## NaGdGeO4 in Pnma
r2SCAN results
wavenumber shift per unit pressure of the highest-lying mode: 4.6 cm-1/GPa
γ_i of the highest-frequency mode: 0.51
lowest mode gamma of vibrations at 50 cm-1 or higher: -0.3
K_0: 92 GPa